First-principles data

r2SCAN+U predicts that potassium cuprate(III) (KCuO2) (Pmmm) (temperature: 300) has a r2SCAN+U Boltzmann-transport lattice thermal conductivity κl along the highest-κ direction at 300 K of 30.62 W/m-K, an average lattice thermal conductivity of the isotopically pure crystal at 300 K (BTE, r2SCAN+U) of 13.26 W/m-K, a relative weight of four-phonon processes in the scattering of heat-conducting phonons at 300 K (r2SCAN+U Boltzmann transport) of 15.8 %, a phonon mean free path at 50% cumulative lattice thermal conductivity at 300 K (BTE, r2SCAN+U) of 11.3 nm, a BTE-calculated LTC along the a axis at 300 K using r2SCAN+U of 30.62 W/m-K and a r2SCAN+U phonon thermal conductivity in the b direction at 300 K from the Boltzmann transport equation of 3.59 W/m-K.